Crystal	Space group	Functional	Result
Co1 Ti4 Zn3	P4/mmm, tetragonal	PBEsol	unit cell volume 114.6 Å³; number of formula units Z 1; volume per atom 14.32 Å³
Ba1 Cu1 O2 Se1 Sr1	I4/mmm, tetragonal	MACE-MPA-0 (machine-learned potential)	unit cell volume (Z = 4) 467.4 Å³; volume per atom 19.47 Å³
BaAg2PtAu	I4mm	rVV10	unit cell volume (Z = 2) 242.6 Å³
Bi3 Ga1 Mn2	P-4m2, tetragonal	PBEsol	unit cell volume (Z = 1) 129.3 Å³; volume per atom 21.55 Å³
Br2 Na2 O1 Rb2	I4/mmm, tetragonal	PBE+D3(BJ)	unit cell volume 440.1 Å³; number of formula units Z 2
Ge1 Mg35 Mn4 O40	C2/m, monoclinic	r²SCAN+U	unit cell volume 1530 Å³; number of atoms in the cell 160
L12 Pt3Cd	-	r2SCAN	unit cell volume 64.16 Å³; number of formula units Z 1
O6 Pb2 Ru1 Sn1	I4/m, tetragonal	PBEsol	unit cell volume (20 atoms) 257.0 Å³